DFT results

formula, symmetry, case, observed, functional, result
orthorhombic BiAgK₂, #63, -, -, r2SCAN+rVV10, CV at 50 K 62.4 J/(mol K); CV at 100 K 86.8 J/(mol K); CV at 200 K 96.0 J/(mol K); CV at 298 K 98.0 J/(mol K); CV at 600 K 99.2 J/(mol K); CV at 1000 K 99.6 J/(mol K)
CaCo2Si2, I4/mmm, +1.2% biaxial strain in the (001) plane, -, PBEsol+DMFT, γ 6.370 mJ/(mol K²)
scheelite SrWO4, I41/a, -, heat capacity 125.5 J/(mol K) (298 K), r²SCAN, CV at 50 K 27.6 J/(mol K); CV at 100 K 60.6 J/(mol K); CV at 200 K 96.0 J/(mol K); CV at 298 K 114.0 J/(mol K); CV at 600 K 136.8 J/(mol K); CV at 1000 K 144.6 J/(mol K)
triclinic ordered In₀.₅Ga₁.₅O₃, #2, -, -, r²SCAN, CV at 50 K 12.0 J/(mol K); CV at 100 K 36.5 J/(mol K); CV at 200 K 72.5 J/(mol K); CV at 298 K 93.0 J/(mol K); CV at 600 K 114.5 J/(mol K); CV at 1000 K 121.0 J/(mol K)
monoclinic niobium triselenide (NbSe3), #11, -, "NbSe3 (monoclinic, Pm): density 6.406 g/cm³", r2SCAN+rVV10, energy above the ground-state hull 0.0 meV per atom; E_coh per atom 4.52 eV/atom; N(EF) 0.17 per eV per atom; Sommerfeld constant without mass enhancement 1.56 mJ/(mol K²); mass per unit volume 6.30 g cm⁻³
trigonal Mn₈Ta₃Ti, #156, -, -, r²SCAN, E_coh per atom 4.63 eV/atom; N(EF) 0.74 per eV per atom; Sommerfeld constant without mass enhancement 21.0 mJ/(mol K²); mass per unit volume 10.05 g cm⁻³; ΔEf with SOC -0.105 eV/atom
rhombohedral Ta₄TiS₁₀, #160, -, "Ti0.2Ta0.8S2 (alloy): Sommerfeld coefficient 0.999 mJ/(mol K²) (powder, linear fit; points deviate upward at low T, low-temperature heat capacity)", r2SCAN+rVV10, energy above the ground-state hull 36 meV per atom; E_coh per atom 5.84 eV/atom; N(EF) 0.55 per eV per atom; Sommerfeld constant without mass enhancement 19.5 mJ/(mol K²); mass per unit volume 6.17 g cm⁻³; ΔEf with SOC -1.233 eV/atom
monoclinic RhWV₄, #12, -, -, r²SCAN, energy above the ground-state hull 15 meV per atom; E_coh per atom 5.61 eV/atom; N(EF) 0.57 per eV per atom; Sommerfeld constant without mass enhancement 8.10 mJ/(mol K²); mass per unit volume 9.95 g cm⁻³; ΔEf with SOC -0.252 eV/atom
MgNi4In8, I4/mmm, -, -, r²SCAN, energy above the ground-state hull 143 meV per atom; E_coh per atom 3.09 eV/atom; N(EF) 0.43 per eV per atom; Sommerfeld constant without mass enhancement 13.3 mJ/(mol K²); mass per unit volume 8.14 g cm⁻³
monoclinic In₂Pd₂Y, #11, -, -, r²SCAN, energy above the ground-state hull 34 meV per atom; E_coh per atom 4.17 eV/atom; N(EF) 0.35 per eV per atom; Sommerfeld constant without mass enhancement 4.15 mJ/(mol K²); mass per unit volume 8.29 g cm⁻³
kieserite-type NiSeO₄·H₂O, -, -, -, r2SCAN+U, S_vib(50 K) 9.0 J/(mol K); S_vib(100 K) 34.2 J/(mol K); S_vib(200 K) 90.9 J/(mol K); S_vib(298 K) 139.5 J/(mol K); S_vib(600 K) 252.0 J/(mol K); S_vib(1000 K) 348.3 J/(mol K)
monoclinic Co₄Ir, #12, -1.6% uniaxial strain along [100], -, PBEsol+DMFT, γ 49.915 mJ/(mol K²)